DFT results

[hybrid DFT (HSE06)] Zr16CdPb15O48 in #44: total spin moment per formula unit = 0.00 μB
[DFT (r2SCAN)] AlCuNi6 in #123: total magnetic moment = 2.57 μB/formula unit
[optB88-vdW] PtCo2SiO4 in #42 (remark: another spin order may be lower): net magnetic moment = 5.97 μB per formula unit
[DFT (LDA)] CoRh in #166 (remark: another spin order may be lower): total spin moment = 1.36 μB/formula unit
[DFT (r2SCAN)] Cu4O3 in #141: magnetic moment = 0.00 μB per formula unit
[DFT (r2SCAN)] SrBa3O4 in #221: magnetic moment = 0.00 μB/formula unit
[DFT (r2SCAN)] NiRb3O4 in #121: net magnetic moment = 1.00 μB per formula unit
[DFT (r2SCAN)] GaCu2Ho2Si in #156 (remark: 4f moments left out): net moment = 0.00 μB/formula unit
[r2SCAN+rVV10] Sn2SiSe6 in #72: total spin moment = 0.00 μB per formula unit
[DFT (r2SCAN)] CoIr in #70 (remark: another spin order may be lower): net magnetic moment = 1.85 μB/formula unit
[DFT (r2SCAN)] Ti2Rh6B in Fm-3m: net moment m per formula unit = 0.00 μB
[DFT (r2SCAN)] Zn3Cu in #194: net moment = 0.00 μB/formula unit
[hybrid DFT (HSE06)] V8CdMg7O16 in #2: total spin moment = 0.00 μB/formula unit
[HSEsol] Rb2GeBr6 in #225: net moment = 0.00 μB/formula unit
[r2SCAN+rVV10] GaZn2AgTe4 in #82: net magnetic moment = 0.00 μB per formula unit
[DFT (PBE)] PtCoFe6 in #38 (remark: another spin order may be lower): net moment per formula unit = 17.90 μB
[r2SCAN+rVV10] Al2CuSbO6 in #1: magnetic moment = 0.00 μB/formula unit
[DFT (r2SCAN)] OsMnN2 in #7: net moment per formula unit = 0.00 μB
[MS-PBEl] VRhPd6 in P4/mmm: magnetic moment = 0.00 μB per formula unit
[DFT (PBEsol)] Ba3Nb2Mo2O12 in Ama2: net moment = 0.00 μB/formula unit
[DFT (r2SCAN)] RhSn7W8O32 in C2: magnetic moment = 0.00 μB per formula unit
[vdW-DF] Fe2Co2PtNi in Amm2 (remark: another spin order may be lower): magnetic moment = 10.01 μB/formula unit
[DFT (r2SCAN)] CuLaI4 in #88: net moment per formula unit = 0.00 μB
[DFT (PBEsol)] Al3CuCo in #160 (remark: another spin order may be lower): total spin moment = 0.85 μB/formula unit
[DFT (r2SCAN)] VTiO3 in #161: total spin moment = 0.00 μB/formula unit
[DFT (r2SCAN)] ZnHgF4 in #13: total magnetic moment = 0.00 μB/formula unit
[HSE06+D3] AgHg2GaTe4 in Pmn21: magnetic moment per formula unit = 0.00 μB
[SCAN] Ir4VGe3 in #139 (remark: another spin order may be lower): total magnetic moment per formula unit = 1.94 μB
[SOGGA] Ni2Co3Rh in #6 (remark: another spin order may be lower): magnetic moment = 7.28 μB per formula unit
[r2SCAN+rVV10] Mg4TeSe3 in #121: total spin moment = 0.00 μB per formula unit
[DFT (r2SCAN)] Ni7Ir in #225: magnetic moment per formula unit = 5.96 μB
[DFT (r2SCAN)] Zr7HfSi10Se2 in #38: magnetic moment per formula unit = 0.00 μB